Simulation summary

r2SCAN meta-GGA run on B2 Ba2 Be3 O8 (space group R32, No. 155) finished: density = 4.66 g/cm³, energy above competing phases = 107 meV/atom, cohesive energy = 6.26 eV/atom
r2SCAN meta-GGA run on P1 Sb1 U1 (space group P4/nmm, No. 129) finished: density = 9.14 g/cm³, energy above competing phases = 86 meV/atom, cohesive energy = 4.61 eV/atom, states at Fermi level = 0.29 per eV per atom
r²SCAN+D3 run on Hg3 I2 Te2 (space group I2_13, No. 199) finished: density = 7.33 g/cm³, energy above competing phases = -44 meV/atom; vs experiment: Hg3 I2 Te2 (monoclinic, C2/c): density 7.508 g/cm³ (calculated from X-ray cell)
r2SCAN meta-GGA run on Be1 Nb1 Ru2 (space group Fm-3m, No. 225) finished: density = 9.34 g/cm³, cohesive energy = 6.05 eV/atom, states at Fermi level = 0.69 per eV per atom